DFT results

Calculations on Nb2AlCo5 (C222) with r2SCAN meta-GGA (remark: another spin order may be lower) yield a total magnetic moment of 3.67 μB per formula unit.
With r2SCAN+rVV10, we obtain for Bi2Mn2Te5 (P-3m1) a magnetic moment of 0.00 μB per formula unit.
With r2SCAN meta-GGA, we obtain for wurtzite CuI (P63mc) a total spin moment of 0.00 μB/formula unit.
Calculations on Cr2CN (P-6m2) with DFT (PBE) yield a total spin moment of 0.00 μB/formula unit.